DFT results

With DD-RSH-CAM, we obtain for Se on P's site in SrPTe3 [P21/c] (remark: further charges may be stable) a (+1/-1) defect level above the top of the valence band of 1.25 eV, a (+1/-1) defect level below the bottom of the conduction band of 0.69 eV, a (-1/-3) defect level above the top of the valence band of 1.83 eV and a (-1/-3) defect level below the bottom of the conduction band of 0.11 eV.
With r2SCAN, we obtain for BaPdGa [C2/m] a resistivity–mean free path product along the worst axis of 41.1 ×10⁻¹⁶ Ω m².
Calculations on Co2Si deposited on Si(111), with segregated Cl with r2SCAN yield a specific interface energy γi of 0.17 J/m^2.
With HSE06, we obtain for Na3La2NpSe6 [C2/m] a computed min. direct gap of 2.22 eV.
With r2SCAN+rVV10 with HSE06 band edges, we obtain for Fm-3m CoSi2(111) on Pmc21 ScAlN2(110) [wurtzite (10-10)] (remark: this method failed a lab check: a barrier's change between two metals on one substrate) an n-type barrier height of 1.44 eV and a p-type barrier height of 2.77 eV.
With r2SCAN, we obtain for Pt3In2 [Pnma] a heat of formation of -0.55 eV per atom.
With r2SCAN, we obtain for RuAsP [P2/m] a distance to the convex hull of 40 meV/atom, an E_coh per atom of 4.71 eV per atom and a crystal density of 7.29 g/cm3. Experiment gives RuAsP (loellingite, Pnnm) a density of 7.41 g/cm³ (298 K).
With PET-OMAD-S (machine-learned potential), we obtain for L21 ZrPd2In an atomic volume of 17.4 Å3/atom.
Calculations on MgZn2S2Se [P3m1] with r2SCAN yield an atomic volume of 21.6 Å3/atom.
With r2SCAN+rVV10, we obtain for TlPbDyCl6 [P-31c] a heat of formation of -1.93 eV per atom.
With r2SCAN, we obtain for Mg6RhPt2 [P-3m1] an interband contribution to ε2 at 3 eV of 9.2 and an interband contribution to ε2 at 5 eV of 5.1.
Calculations on Na6PdAu2 [R-3m] with r2SCAN yield a reflectivity at 450 nm of 51 %, a reflectivity at 550 nm of 63 %, a reflectivity at 633 nm of 65 % and a reflectivity at 650 nm of 66 %.
Calculations on FePd3 [I4/mmm] with r2SCAN yield a bare Drude plasma energy of 5.04 eV, a smallest eigenvalue of the unscreened plasma frequency tensor of 4.96 eV, a −ε′/ε″ (633 nm) of 0.32, a percentage of solar radiation absorbed by an opaque slab of 32 %, a daylight transmittance of a 10 nm film of 15 % and a spectral width of the hyperbolic regime of 0.00 eV.
Calculations on Rb2CaYbSb2 [P-4m2] with r2SCAN+rVV10 yield an electron effective mass m* of 0.68 m_0.
With r2SCAN, we obtain for a (100)-oriented TaNi7As2 surface [I4/mmm] (t_film = 3.7 Å) a vacuum work function of 4.60 eV.
Calculations on ordered Ag3In0.2Al0.8 [P4/mmm] with r2SCAN yield a computed bandgap of 0.00 eV.